GGA-PBEsol run on AlAsIn₂P₂ in P3m1 finished: mean atomic volume = 25 Å³/atom
r²SCAN+rVV10 run on BLG (remark: this method failed a lab check: work of separation) finished: work of separation = 0.316 J/m2
r²SCAN run on AlCu₃Li₈Si₄ in P-43m finished: spectral width of the transparent region above the lowest plasmon frequency = 0.22 eV, energy width of the hyperbolic regime = 0.00 eV, C* = 15, lightness index L* = 63, red–green coordinate a* = -7, b* value = -13
MACE-MPA-0 (machine-learned potential) run on Fe₃MnPdPt₅ in Pmm2 (remark: not the ground state) finished: lowest optical phonon frequency at Γ (imaginary shown as negative) = 42.80 1/cm
r²SCAN+rVV10 run on AgAlTe₄Zn₂ in I-42m, hole self-trapping (remark: no self-trapped carrier was found) finished: stabilisation energy of the self-trapped state = 0.00 eV
r²SCAN run on AlNbZr in Pmmm finished: density = 6.24 g/cm3, decomposition energy ΔEd (compound minus competing phases) = 40 meV per atom, cohesive energy = 5.58 eV atom⁻¹, density of states at the Fermi energy = 0.92 per eV per atom
r²SCAN run on Sr2PdIn3 in P63/mmc finished: Pd–In nearest-neighbor distance = 2.93 Å, Sr–In nearest-neighbor distance = 3.44 Å
r²SCAN run on Al₂Li in P6₃/mmc finished: mean atomic volume = 18 Å³/atom
HSE run on popovite (As₂Cu₅O₁₀) finished: optical permittivity ε_opt = 3.93, optical index n = 1.98, n_max − n_min = 0.180, optical reflectivity at photon energies below Eg = 0.108, electronic polarizability volume = 23.1 Å³ per formula unit
r²SCAN run on As₁₂BaRh₄ in Im-3 finished: real part of the relative permittivity at 633 nm = 20, imaginary part of the dielectric function at 633 nm = 9.2
DD-RSH-CAM run on Ag2AsOF5 in Imm2, +2% biaxial strain in the (001) plane, other dimensions held finished: calculated lowest direct bandgap = 6.584 eV, median photon energy hν for optical transitions = 16.37 eV
r²SCAN+D3(BJ) run on indium sulfide in Pnma finished: density = 4.263 g/cm3, average nearest-neighbor distance = 2.515 Å, a-axis lattice constant = 14.06 Å, length of lattice vector b = 3.791 Å, lattice parameter c = 9.526 Å, avg. NN distance at the In site (7 neighbors) = 2.856 Å; vs experiment: In2S3 (β, I41/amd): density 4.61 g/cm³
r²SCAN run on In₂Li₂NiPdTi₂ in P-4m2 finished: mean atomic volume = 15 Å³/atom
HSE run on Cd₃SeTe₂ in Cmc2₁ finished: calculated band-gap energy = 1.6 eV
r²SCAN run on K₃O₆PaSr₂ in C2/m finished: Pa–O nearest-neighbor distance = 2.21 Å, Sr–O nearest-neighbor distance = 2.54 Å, K–O nearest-neighbor distance = 2.75 Å
r²SCAN run on CsO₄PPb in Pnma finished: hole effective mass along the a axis = 1.5 m0, mh* (∥ b) = 3.3 m0